DFT results

monoclinic Zr2N2O (space group C2/m)
functional: r²SCANh
volume of the unit cell: 293.1 Å³
number of atoms in the cell: 20

tetragonal potassium uranate (K2UO4) (space group I4/mmm)
functional: CHGNet 0.3.0 (machine-learned potential)
volume of the unit cell: 255.0 Å³
number of formula units Z: 2

tetragonal RuNi2Nb2Ti (space group I4/mmm)
functional: r²SCAN+rVV10
volume of the unit cell (Z = 4): 340.4 Å³

Cs2PbSnBr6 (space group P4/mmm)
functional: PET-OMAD-S (machine-learned potential)
volume of the unit cell: 393.2 Å³
number of atoms in the cell: 10